Simulation summary

NiBi2 on GaN(0001) by r2SCAN meta-GGA → interface energy per unit area 1.43 J m-2
ZnO (101̄0)/Mo interface by r2SCAN meta-GGA → interface energy per unit area 1.67 J m-2
diamond (111)/Ta₂B interface by r2SCAN meta-GGA → interface energy per unit area 3.35 J m-2
ZnTe (110)/NiSi interface by r2SCAN meta-GGA → interface energy per unit area 1.42 J m-2
InP3 on GaP(110) by r2SCAN meta-GGA → interface energy per unit area 0.71 J m-2
GaN (0001̄)/Ni₃Sb interface by r2SCAN meta-GGA → interface energy per unit area 1.55 J m-2
AlGaN₂ (101̄0)/Pd₃Sn interface by r2SCAN meta-GGA → interface energy per unit area 1.89 J m-2
ZrSi2 on 3C-SiC(110) by r2SCAN meta-GGA → interface energy per unit area 2.13 J m-2
TiAl on diamond(111) by r2SCAN meta-GGA → interface energy per unit area 2.16 J m-2
Si (100)/RhGa interface by r2SCAN meta-GGA → interface energy per unit area 0.53 J m-2
Ho on CdSe(000-1) by r2SCAN meta-GGA → interface energy per unit area -2.93 J m-2
ZnO (0001̄)/Cr₃Ga interface by r2SCAN meta-GGA → interface energy per unit area 1.28 J m-2